Calculated properties

Cu6Hg3As4S12 (R3), Cu on Hg's site / r²SCAN with HSE06 band edges / transition level above valence band (0/-1): 0.04 eV / transition level below conduction band (0/-1): 1.21 eV
bixbyite In<sub>2</sub>O<sub>3</sub>, complex of an indium vacancy and molybdenum replacing indium / HSE06 (remark: at or just beyond a band edge in HSE06) / transition level above valence band (0/-1): 2.62 eV / transition level below conduction band (0/-1): -0.02 eV
MgSn2O3 (Pnma), In on Sn's site, site 4c at 0.27 0.25 0.5 / r²SCAN with HSE06 band edges (remark: further charges may be stable) / transition level above valence band (0/-1): 0.43 eV / transition level below conduction band (0/-1): 1.19 eV
tetragonal BeCdGe<sub>2</sub>P<sub>4</sub> (I-4, #82), antimony replacing germanium, on the 2b lattice site at 0, 0, 0.5 / HSE06 / transition level above valence band (+1/0): 1.24 eV / transition level below conduction band (+1/0): 0.48 eV / transition level above valence band (0/-1): 1.50 eV / transition level below conduction band (0/-1): 0.22 eV
rutile SnO2 (P42/mnm), Zn on Sn's site next to Zn on Sn's site / r²SCAN (remark: the host may rearrange around Zn_Sn–Zn_Sn(0); the host may rearrange around Zn_Sn–Zn_Sn(-1)) / transition level above valence band (0/-1): 0.27 eV
HgCd2Te2Se (Cmc21), Cr on Cd's site / HSE06 / transition level above valence band (+1/0): 0.13 eV / transition level below conduction band (+1/0): 0.88 eV
As2O5 (P41212), Cr on As's site, site 4a at 0.72 0.72 0 / HSE06 / transition level above valence band (+1/0): 1.42 eV / transition level below conduction band (+1/0): 2.27 eV / transition level above valence band (0/-1): 2.45 eV / transition level below conduction band (0/-1): 1.23 eV
triclinic B<sub>2</sub>O<sub>5</sub>Pb<sub>2</sub> (P1, #1), silicon replacing boron, crystallographic site 1a located at 0.2, 0.35, 0.01 / DD-RSH-CAM (remark: further charges may be stable) / transition level above valence band (+1/0): 4.32 eV / transition level below conduction band (+1/0): 0.39 eV